Simulation summary

[r2SCAN+D4] BSe2Ta2 [No. 166]: resistivity–mean free path product along the least favorable axis = 24.3 10⁻¹⁶ Ω m², plasma frequency averaged over directions in the layer plane = 2.88 eV